orthorhombic ordered W3Se1.5S0.5 (space group Amm2, orthorhombic) by r2SCAN+rVV10 -> mean distance from Se to its 4 nearest neighbours 2.609 Å